Simulation summary

C<sub>22</sub>H<sub>46</sub>N<sub>6</sub>S<sub>2</sub> in P-1; r2SCAN+rVV10; K<sub>0</sub> 13 GPa
C<sub>4</sub>H<sub>7</sub>N<sub>3</sub>O<sub>4</sub>S in P2<sub>1</sub>/c; r2SCAN+rVV10; m<sub>h</sub>* along a 1.8 m_e; effective mass of holes in the b direction 16 m_e
FrOH·H<sub>2</sub>O in Amm2; DFT (r2SCAN); average Bader charge of Fr 0.90 e; average Bader charge of O -1.36 e; average Bader charge of H 0.61 e
Ca2GaTaO6 in P21/c, at 600 K; DFT (r2SCAN); cubic-to-harmonic force ratio in percent at classical thermal displacements 20; four-phonon scattering as a percentage of all scattering of heat-carrying phonons 11; percentage of κ<sub>lat</sub> carried by phonon coherences 28
ordered HfSe<sub>0.5</sub>S<sub>1.5</sub> in P-3m1, p-type carriers; r2SCAN with spin–orbit coupling (remark: The undoped crystal's own electrons and holes change the coefficient by 10 μV/K or more up to 10¹⁸ per cm³ at 900 K, and the second set's often at heavier doping and lower temperature too. Those values hang on the gap, and on giving electrons and holes the same relaxation time. r2SCAN usually makes a gap too narrow. HSE06 gives these bands a gap of 1.44 eV); S (600 K, doping 1e+18 cm⁻³) 655 uV/K; S (600 K, doping 1e+19 cm⁻³) 457 uV/K; S (600 K, doping 1e+20 cm⁻³) 261 uV/K; S (600 K, doping 1e+21 cm⁻³) 89 uV/K
Ni<sub>2</sub>CuZn<sub>6</sub> in P-3m1; DFT (r2SCAN); hyperbolic spectral bandwidth Δ(ħω) 0.00 eV; interband ε<sub>2</sub> averaged over 800–2500 nm 14
Na<sub>2</sub>CeTbSe<sub>4</sub> in P2/m; r2SCAN+rVV10; electron eff. mass (9° off the (100) normal) 0.75 m_e; electron effective mass m<sub>e</sub>* along the b direction 0.80 m_e; conduction-band effective mass at 9° from the c axis 0.89 m_e
HfPdNiGa in F-43m; DFT (PBEsol) (remark: without LO-TO splitting); top zone-centre optical mode 168 cm^-1
La<sub>2</sub>O<sub>2</sub>(SeO<sub>3</sub>) in Pc; DFT (r2SCAN); energy above the ground-state hull 8 meV atom⁻¹; cohesive energy E<sub>c</sub> 5.82 eV/atom; D<sub>calc</sub> 5.35 g/cm3
C<sub>3</sub>H<sub>5</sub>Cl<sub>3</sub>MnN<sub>2</sub> in C2/c; r2SCAN+rVV10; K<sub>0</sub> 18 GPa
ZrS<sub>3</sub> in P2<sub>1</sub>/m, fluorine dopant on a sulfur site, Wyckoff position 2e at (0.74, 0.25, 0.45); hybrid DFT (HSE06) (remark: further charges may be stable); (+/0) defect level above the top of the valence band 1.86 eV; (+/0) defect level below the bottom of the conduction band 0.12 eV
CaRh<sub>6</sub>GeAs<sub>3</sub> in P-6m2; DFT (r2SCAN) (remark: metallic, and in good metals electrons carry most of the heat); ratio of bulk modulus to shear modulus 2.61; longitudinal wave speed c<sub>L</sub> 5.49 km s⁻¹; transverse speed of sound 2.77 km s⁻¹; average speed of sound 3.10 km s⁻¹; Θ<sub>D</sub> 371 K; minimum lattice thermal conductivity κ<sub>min</sub> 0.99 W/mK
KIF<sub>4</sub> in I4/mcm; DFT (r2SCAN); mean atomic volume 19 A^3/atom
CaTlSeCl in R3m; rVV10; lowest zone-center optical phonon frequency (negative if imaginary) 58.86 cm^-1
Au<sub>5</sub>Ag<sub>2</sub>In<sub>3</sub> in C2/c; DFT (PBEsol); K<sub>0</sub> 102 GPa
Zr<sub>3</sub>AlN in Cmcm; DFT (r2SCAN); interband ε<sub>2</sub> averaged over 800–2500 nm 21